Computed values

compound & symmetry & system & functional & result \\
\hline
Br₄Ge₂Hg & Cm, no. 8 & - & r2SCAN+rVV10 & calculated least direct gap 2.03 eV; calculated band gap with spin-orbit coupling 1.91 eV \\
CaMnSi2O6 & C2/c & - & r2SCAN+U & mean on site force constant (Ca) 123 N/m; mean on site force constant (Mn) 156 N/m; mean on site force constant (Si) 722 N/m; mean on site force constant (O) 309 N/m \\
Ra2TeS & R-3m & - & r2SCAN+rVV10 & electron mass (in the ab plane) 0.43 m_e; electron mass (along c) 0.45 m_e \\
Li₂O₃Ta & C2/c, no. 15 & - & RPA@r2SCAN & energy of formation -2.5 eV/atom \\
Fe4Ni3 & I4/mmm & - & r2SCAN & resistivity times mean free path along worst axis 11.8 ×10⁻¹⁶ Ω m²; spin polarisation of current 74 % \\
fluorite-type AuIn₂ & - & - & r2SCAN-L & density of states within about 0.2 eV of the Fermi level 0.354 states/eV per atom; mean Fermi velocity 11.61 10⁵ m/s \\
HgRh2Se4 & Fd-3m & interstitial Rh, in the growth that favours it most & r2SCAN with HSE06 band edges & formation energy with Fermi level at valence band top (charge +4) 2.10 eV; formation energy with Fermi level at valence band top (charge +3) 1.70 eV; formation energy with Fermi level at valence band top (charge +1) 1.47 eV; formation energy with Fermi level at valence band top (charge 0) 2.41 eV \\
Ca₂InPd₄Sn₃ & P-4m2, no. 115 & - & r2SCAN & calculated band gap with spin-orbit coupling 0.00 eV \\